Compound, Space group, Case, Functional, Result
cubic V3Sn(110)/cubic AlAs(110) stack, -, -, r²SCAN+rVV10, smallest cross-interface atomic separation 2.46 Å; dipole-induced potential shift at the interface -0.66 eV
fergusonite NbTmO4, -, -, r2SCAN, valence-band hole effective mass at an angle of 20° to the reciprocal axis a* 1.3 m_e; hole mass 20° off the c-axis 2.5 m_e; hole effective mass along b 8.3 m_e
antifluorite K2Po, -, -, r²SCAN+rVV10, electron occupation of the 3p subshell per potassium atom 6.0; K 3p-band center vs. VBM (occupied states) -13.60 eV; electron occupation of the 6p subshell per polonium atom 5.3; Po 6p-band center vs. VBM (occupied states) -0.23 eV
CrCaF5, #15, T/K = 300, r²SCAN+U, lattice contribution to the thermal conductivity along a within one grain of size 100 nm 3.1 W/m-K; phonon thermal conductivity in the b direction inside one 100 nm grain 1.9 W/m-K; c-axis κph within one 100 nm crystallite 3.1 W/m-K
Sm3Co2Ge4, C2/m, -, r2SCAN, net magnetic moment excluding 4f moments 0.00 μB per formula unit
ThAgLiRb2O4, #8, -, PBEsol0+SOC, lowest q = 0 optical phonon frequency ν_opt (minus sign if imaginary) 60.20 cm⁻¹
AgSeO3, #12, -, r²SCAN+rVV10 and HSE06, ion-clamped dielectric constant 5.08; ε_ion 2.73; refractive index 2.25; n_max − n_min 0.475; optical reflectivity at photon energies below Eg 0.149; electronic polarizability volume 10.7 Å³ per formula unit
MgBe5S2Te4, P3m1, -3% uniaxial strain along [0001], r²SCAN+SOC, theoretical minimum direct band gap 1.375 eV
Sr2PtO8H8, #14, -, r2SCAN, highest infrared-active longitudinal optical mode frequency 3762 cm⁻¹
K4CeHo3O8, R-3m, -, r²SCAN+U, E_above_hull 12 meV per atom; mass per unit volume 5.85 g/cm³; net magnetic moment excluding Ho 4f moments 1 μB per formula unit
Ga2In5, #127, -, r2SCAN, electron occupation of the 5s subshell per indium atom 1.2; barycentre of the filled part of the In 5s band referenced to the Fermi energy -4.67 eV; electron occupation of the 5p subshell per indium atom 1.7; barycentre of the filled part of the In 5p band referenced to the Fermi energy -3.56 eV; electron occupation of the 4s subshell per gallium atom 1.4; barycentre of the filled part of the Ga 4s band referenced to the Fermi energy -4.99 eV
Ag2PbS2, #164, -, HSE06, theoretical band gap 1.01 eV